r2SCAN meta-GGA gives Tm₃Cu₄Si₄ (space group Immm) (remark: metallic, and in good metals electrons carry most of the heat) a bulk over shear modulus of 1.37, a longitudinal sound speed of 5.39 km/s, a transverse sound speed of 3.28 km/s, a mean sound speed of 3.62 km/s, a Debye temperature of 427 K and a minimum lattice thermal conductivity of 1.0 W/(m K).
r2SCAN meta-GGA gives TiNb₃C₄ (space group Cmmm) a unscreened plasma energy of free electrons of 6.43 eV, a least unscreened plasma energy over polarisations of 6.37 eV, a lowest plasmon of 23.44 eV, a sunlight absorbed by an opaque piece of 43 %, a daylight through a 10 nm film of 42 % and a width of hyperbolic range of 0.00 eV.
r²SCAN+D3(BJ) gives NiV₂Se₆ (space group C2/m) a lattice constant a of 12.34 Å, a lattice constant b of 3.218 Å and a lattice constant c of 10.04 Å.
As measured, ZnMnO3 (high-pressure phase) has a Néel temperature of 18 K. As measured, ZnMnO3 (ilmenite, R-3) has a Curie-Weiss temperature of 6 K (dc susceptibility). r²SCAN+U gives ZnMnO3 (space group Pnma) a Neel temperature of 68 K, a mean field temperature of 88 K, a Curie Weiss temperature of 36 K, a magnon bandwidth of 24 meV, a fastest magnon speed of 4.5 km/s and a slowest magnon speed of 2.6 km/s.